First-principles data

Formula	Space group	Functional	Remark	Result
TiV3In2	Amm2	DFT (PBEsol)	-	cell volume 193.0 Å³; number of atoms in the cell 12
orthorhombic FeTeS	Pmn2$_{1}$	MACE-MPA-0 (machine-learned potential)	doubtful: it relaxed to a cell whose proportions differ from the given one's by over 8%	volume of the conventional unit cell 103.1 Å³; number of formula units Z 2
tetragonal CrCo$_{5}$Ga$_{4}$	P4/mmm	DFT (PBEsol)	-	unit cell volume 114.1 Å³; number of formula units Z 1
tetragonal AgCd$_{2}$GaO$_{4}$	I-42m	HSE06 hybrid DFT	-	cell volume V 239.4 Å³; number of formula units Z 2
tetragonal CsRhPb$_{4}$	I4/mcm	r2SCAN meta-GGA	-	unit-cell volume (Z = 4) 830.9 Å³
alpha-PbO2-type SnO$_{2}$	Pbcn	DFT (PBEsol)	-	cell volume 143.6 Å³; number of atoms in the cell 12
tetragonal YbLa$_{2}$O$_{4}$I	P4/mmm	r2SCAN meta-GGA	-	conventional cell volume (8 atoms) 158.9 Å³
Mg	I4/mmm	WC	-	unit-cell volume (2 atoms) 44.99 Å³
4H-GaSe	-	PET-OMat-S+D3(BJ) (machine-learned potential)	-	cell volume V (Z = 8) 392.6 Å³; volume per atom 24.54 Å³
C11b MoSi$_{2}$	-	DFT (PBE)	-	cell volume (Z = 2) 81.50 Å³
cubic Fe$_{3}$CoN$_{4}$	P-43m	rSCAN	-	volume of the unit cell (Z = 1) 74.37 Å³
CsSrCl3	Cm	PET-MAD-S 1.6 (machine-learned potential)	doubtful	conventional cell volume 364.4 Å³; number of atoms in the cell 10